Crystal  Space group  Functional  Atomic volume [Å^3/atom]
AsN3Sc4  Pm-3m  PBEsol  13.5
Fe2GdO5Ra  P4/mmm  r2SCAN+U  13.3